Simulation summary

cesium potassium uranium sulfide (Cs2KUS4) (P2/m) by r²SCAN+rVV10 -> volume of the unit cell (8 atoms) 253.0 Å³
Ba2Y2LiAg3 intermetallic (I4mm) by HISS -> volume of the unit cell (16 atoms) 478.1 Å³, volume per atom 29.88 Å³
titanium iridium oxide (TiIrO4) (P21/c) by DFT-PBEsol -> volume of the unit cell 126.2 Å³, number of atoms in the cell 12
barium aluminum iodide (BaAl2I8) (P-4n2) by DFT (r2SCAN) -> volume of the unit cell 1177 Å³, number of formula units Z 2, volume per atom 53.50 Å³
calcium gallium carbide (CaGa2C2) (P2/m) by PET-OMat-S (machine-learned potential) -> volume of the unit cell 74.57 Å³, number of atoms in the cell 5
barium calcium titanium oxide (BaCaTi2O6) (R3) by DFT (r2SCAN) -> volume of the unit cell (hexagonal axes) 393.8 Å³, number of atoms in the cell 30
yttrium gold oxide (YAuO3) (R-3c) by DFT-PBEsol -> volume of the unit cell (hexagonal axes, Z = 6) 381.2 Å³, volume per atom 12.71 Å³
cubic PdSe2 by DFT-PBE -> volume of the unit cell 246.3 Å³, number of atoms in the cell 12